Calculated properties

- NiAlIO6 (P42nm): DFT (r2SCAN) unsigned on-site spin magnetic moment (Ni, w/ SOC) 1.64 Bohr magnetons
- SrTiIrO6 (P312, #149): DFT (r2SCAN) unsigned on-site spin magnetic moment (Ir, w/ SOC) 1.07 Bohr magnetons, unsigned on-site spin magnetic moment (O, w/ SOC) 0.16 Bohr magnetons
- GdPtF7 (P2_1/c, #14): DFT (r2SCAN) unsigned on-site spin magnetic moment (Gd, w/ SOC) 6.81 Bohr magnetons
- NiRhIO6 (P-31c): DFT (r2SCAN) unsigned on-site spin magnetic moment (Ni, w/ SOC) 1.67 Bohr magnetons
- Tl2Cu2MnTe4 (C2/m, #12): r²SCAN+rVV10 unsigned on-site spin magnetic moment (Mn, w/ SOC) 4.09 Bohr magnetons, total spin magnetization with SOC 3.88 μB per formula unit
- RbGdCuTe3 (Cmcm, #63): r²SCAN+rVV10 unsigned on-site spin magnetic moment (Gd, w/ SOC) 7.00 Bohr magnetons, total spin magnetization with SOC 6.83 μB per formula unit
- Ag2HgCdF8 (F222, #22): DFT (r2SCAN) unsigned on-site spin magnetic moment (Ag, w/ SOC) 0.57 Bohr magnetons, total spin magnetization with SOC 1.98 μB per formula unit
- Hg2CrTa2S6 (C2/m): r²SCAN+rVV10 unsigned on-site spin magnetic moment (Cr, w/ SOC) 2.45 Bohr magnetons, unsigned on-site spin magnetic moment (Ta, w/ SOC) 0.18 Bohr magnetons, total spin magnetization with SOC 1.95 μB per formula unit
- MoFeIr6 (P4/mmm): DFT (r2SCAN) unsigned on-site spin magnetic moment (Fe, w/ SOC) 3.38 Bohr magnetons
- Fr3Am(PO4)2 (P-3m1, #164): DFT (r2SCAN) unsigned on-site spin magnetic moment (Am, w/ SOC) 5.27 Bohr magnetons
- Fe2RhPt (Pmmm, #47): DFT (r2SCAN) unsigned on-site spin magnetic moment (Fe, w/ SOC) 3.33 Bohr magnetons
- CuPt3O6 (Cmmm, #65): DFT (r2SCAN) unsigned on-site spin magnetic moment (Cu, w/ SOC) 0.56 Bohr magnetons, total spin magnetization with SOC 0.80 μB per formula unit
- Fr4CrTe4 (I-42m, #121): r²SCAN+rVV10 unsigned on-site spin magnetic moment (Cr, w/ SOC) 2.57 Bohr magnetons
- MgMnSbO6 (P-31c, #163): r²SCAN+U unsigned on-site spin magnetic moment (Mn, w/ SOC) 2.58 Bohr magnetons, unsigned on-site spin magnetic moment (O, w/ SOC) 0.15 Bohr magnetons, total spin magnetization with SOC 2.00 μB per formula unit
- KPuSnCl6 (P4_2nm, #102): r²SCAN+U unsigned on-site spin magnetic moment (Pu, w/ SOC) 4.56 Bohr magnetons, total spin magnetization with SOC 4.85 μB per formula unit
- TlPuSe2 (R-3m): r²SCAN+rVV10 unsigned on-site spin magnetic moment (Pu, w/ SOC) 4.65 Bohr magnetons